## C15H18N2O5 (P-1)
HSE06 results
calculated bandgap: 3.35 eV

## intermetallic TiCoAgCu (P4mm)
HSE06 results
calculated bandgap: 0.00 eV